Computed values

Crystal; Case; Method; Displacement d_max of the most displaced host atom [Å]
silicon; neutral O_i, supercell of 54 atoms; GGA-PBE; 0.387